First-principles data

| Crystal | Symmetry | Functional | Incompressibility [GPa] |
|---|---|---|---|
| trigonal Pd₂CuSb | P3m1 | GGA-PBEsol | 126 |